Computed values

crystal & space group & theory & cell volume V (hexagonal axes) [Å³] & number of formula units Z \\
\hline
SnSc2SiSe6 & R3 & r2SCAN+rVV10 & 763.2 & 3 \\